Simulation summary

Hg$_5$Te$_4$S in R3m was studied in r2SCAN+rVV10, where its ε″ (interband, 0.5 eV) equals 3.7, its ε″ (interband, 0.75 eV) equals 4.4, its ε″ (interband, 1 eV) equals 4.7, its ε″ (interband, 1.25 eV) equals 4.6, its ε″ (interband, 1.5 eV) equals 5.6 and its ε″ (interband, 2 eV) equals 11.
CeFe2Ge2 in I4/mmm was studied in DFT (r2SCAN), where its ε″ (interband, 0.5 eV) equals 45, its ε″ (interband, 0.75 eV) equals 47, its ε″ (interband, 1 eV) equals 38, its ε″ (interband, 1.25 eV) equals 31, its ε″ (interband, 1.5 eV) equals 24 and its ε″ (interband, 2 eV) equals 18.
strontium calcium zinc silicide (SrCaZnSi$_3$) in Fmmm was studied in DFT (r2SCAN), where its ε″ (interband, 0.5 eV) equals 11, its ε″ (interband, 0.75 eV) equals 14, its ε″ (interband, 1 eV) equals 20, its ε″ (interband, 1.25 eV) equals 16, its ε″ (interband, 1.5 eV) equals 9.4 and its ε″ (interband, 2 eV) equals 4.9.
the Nb-Cr-Ru compound Nb$_2$CrRu in P4/mmm was studied in DFT (r2SCAN), where its ε″ (interband, 3 eV) equals 26 and its ε″ (interband, 5 eV) equals 18.
the La-Zn-Al compound LaZn$_2$Al$_6$ in P4/mmm was studied in DFT (r2SCAN), where its ε″ (interband, 0.5 eV) equals 119, its ε″ (interband, 0.75 eV) equals 70, its ε″ (interband, 1 eV) equals 58, its ε″ (interband, 1.25 eV) equals 48, its ε″ (interband, 1.5 eV) equals 46 and its ε″ (interband, 2 eV) equals 42.
Within r2SCAN+rVV10, Zr3TaSe8 in R-3m is found to have an ε″ (interband, 0.5 eV) of 2.8, an ε″ (interband, 0.75 eV) of 0.80, an ε″ (interband, 1 eV) of 0.54, an ε″ (interband, 1.25 eV) of 3.2, an ε″ (interband, 1.5 eV) of 6.3 and an ε″ (interband, 2 eV) of 16.
Within DFT (r2SCAN), Hf$_6$CO in P$\bar{3}$1c is found to have an ε″ (interband, 3 eV) of 12 and an ε″ (interband, 5 eV) of 7.7.
Within DFT (r2SCAN), nickel aluminum silicide (Ni$_6$AlSi) in P4/mmm is found to have an ε″ (interband, 0.5 eV) of 33, an ε″ (interband, 0.75 eV) of 61, an ε″ (interband, 1 eV) of 71, an ε″ (interband, 1.25 eV) of 62, an ε″ (interband, 1.5 eV) of 49 and an ε″ (interband, 2 eV) of 26.